Calculated properties

Compound & Symmetry & Method & Result \\
\hline
GeNF & Cmc2₁, #36 & r2SCAN+rVV10 & switching energy barrier ΔE (upper limit) 415 meV atom⁻¹; upper limit of the intrinsic coercive field 77.5 MV/cm; energy difference ΔE (non-polar reference minus polar structure) 415 meV atom⁻¹ \\
BaSrSi₄O₄N₄ & P1, #1 & DFT (r2SCAN) & switching energy barrier ΔE (upper limit) 383 meV atom⁻¹; polar well depth ΔE per atom (upper bound) 82.1 meV atom⁻¹; upper limit of the intrinsic coercive field 207 MV/cm; energy difference ΔE (non-polar reference minus polar structure) 82.1 meV atom⁻¹ \\
cadmium selenate & Pmn2₁, #31 & DFT (r2SCAN) & switching energy barrier ΔE (upper limit) 266 meV atom⁻¹; polar well depth ΔE per atom (upper bound) 266 meV atom⁻¹; upper limit of the intrinsic coercive field 61.4 MV/cm; energy difference ΔE (non-polar reference minus polar structure) 266 meV atom⁻¹ \\
SrCa(CO₃)₂ & Pmc2₁, #26 & DFT (r2SCAN) & switching energy barrier ΔE (upper limit) 85.3 meV atom⁻¹; polar well depth ΔE per atom (upper bound) 85.3 meV atom⁻¹; upper limit of the intrinsic coercive field 75.9 MV/cm; energy difference ΔE (non-polar reference minus polar structure) 85.3 meV atom⁻¹ \\